AgF₆Ru [P3̄1c, trigonal]
functional: DFT (r2SCAN)
mean on site force constant (Ag): 63 N/m
mean on site force constant (Ru): 812 N/m
mean on site force constant (F): 148 N/m

AuAl₂ on ZnTe(001)
functional: DFT (r2SCAN)
interface energy: 0.82 J/m²

B₂IrO₆Rh [R3̄, rhombohedral]
functional: DFT (r2SCAN)
field gradient's asymmetry (Rh): 0.00
field gradient's asymmetry (B): 0.00

Ba₃CdO₄ [Cmmm, orthorhombic]
functional: SOGGA
shear modulus (Hill average): 26.13 GPa
Young's modulus (Hill average): 69.34 GPa
Poisson's ratio (Hill average): 0.327
longitudinal speed of sound in a polycrystal: 3.947 km/s
transverse speed of sound in a polycrystal: 2.001 km/s